{"compound": "InH₄F", "space_group": "C2/c, No. 15", "method": "HSE06", "calculated energy gap including spin-orbit interaction [eV]": 0.00}
{"compound": "Zr4SnC2P", "space_group": "P-6m2", "method": "r2SCAN", "calculated energy gap including spin-orbit interaction [eV]": 0.00}
{"compound": "Al39HfN40", "space_group": "Cm", "method": "HSE06", "calculated energy gap including spin-orbit interaction [eV]": 1.21}
{"compound": "OsBiY₂O₈", "space_group": "Cmmm, No. 65", "method": "r2SCAN", "calculated energy gap including spin-orbit interaction [eV]": 0.00}